Calculated properties

* NaInPb6 [Fm-3m]: PBEsol with the coupling to phonons electronic specific heat coefficient γ 15.12 mJ/(mol K²)
* ThIrP [P3m1]: PBEsol with the coupling to phonons electronic specific heat coefficient γ 4.93 mJ/(mol K²)
* YSc2S3 [P63/mmc]: PBEsol with the coupling to phonons electronic specific heat coefficient γ 11.27 mJ/(mol K²)
* CdI2-type zirconium ditelluride: PBEsol with the coupling to phonons electronic specific heat coefficient γ 3.80 mJ/(mol K²)
* rock-salt ruthenium monohydride: PBEsol with the coupling to phonons electronic specific heat coefficient γ 3.91 mJ/(mol K²)
* YRuAsO [P4/nmm]: PBEsol with the coupling to phonons electronic specific heat coefficient γ 2.75 mJ/(mol K²)
* BaAu [Fm-3m]: PBEsol with the coupling to phonons electronic specific heat coefficient γ 3.65 mJ/(mol K²)
* Ac2MgTl [Fm-3m]: PBEsol with the coupling to phonons electronic specific heat coefficient γ 14.31 mJ/(mol K²)
* ScNb2As [Cmcm]: PBEsol with the coupling to phonons electronic specific heat coefficient γ 7.61 mJ/(mol K²)
* SrTc2P2 [I4/mmm]: PBEsol with the coupling to phonons electronic specific heat coefficient γ 18.20 mJ/(mol K²)
* Li2H [R-3m]: PBEsol with the coupling to phonons electronic specific heat coefficient γ 2.30 mJ/(mol K²)
* LaPtSi [P-6m2]: PBEsol with the coupling to phonons electronic specific heat coefficient γ 12.44 mJ/(mol K²)